First-principles data

ZnGaAsS (R3m)
functional: r2SCAN+rVV10
maximum M2 (longitudinal acoustic mode): 19.18 10⁻¹⁵ s³/kg
max. Brillouin FOM (n⁷p²/ρv): 130 10⁻⁹ m² s/kg
pressure coefficient of the mean refractive index: -9.22 10⁻³ per GPa
maximum stress-optic constant C: 18.64 per TPa